Computed values

r2SCAN+rVV10 predicts that BrITl (No. 139) has a unit-cell volume of 416.6 Å³ and a number of atoms in the cell of 12.
DFT (PBEsol) predicts that C2GePb2Sn (No. 119) has a cell volume of 259.7 Å³ and a number of formula units Z of 2.